Formula, Symmetry, Theory, Magnetic moment per formula unit [μB]
AlBa2KO4, "P213, no. 198", DFT (r2SCAN), 0.00
Ir2SbAsS2, "P21, no. 4", r²SCAN+rVV10, 0.00
FeFrI3, "C2/c, no. 15", r²SCAN+U+rVV10, 0.00
tetrataenite (FeNi), -, DFT (PBEsol), 3.15